Calculated properties

compound; symmetry; system; method; result
FeZrP; P-62m; double counting: fixed, bands: pbesol, kelvin: 600; PBEsol+DMFT at 600 K with a fixed double counting; "magnetic ions' share of the states at the poorer edge of the gap by DMFT, taken as 0 if there is no gap or a wide band sets it 0.00 %; electronic heat capacity coefficient by DMFT 41.4 mJ/(mol K²)"
Ga2TeS2; I41md; -; first-order quasi-harmonic phonons in HSE06 (with r2SCAN's k-mesh correction); "Reuss bulk modulus at 300 K by HSE06 27.4 GPa; mean linear thermal expansion from 300 to 1000 K by HSE06 9.7 10⁻⁶/K; mean linear thermal expansion at 300 K by HSE06 9.0 10⁻⁶/K; mean Grüneisen parameter at 300 K by HSE06 0.53; heat capacity at constant pressure at 300 K by HSE06 114.0 J/(mol K); thermal pressure coefficient at 300 K by HSE06 0.75 MPa/K"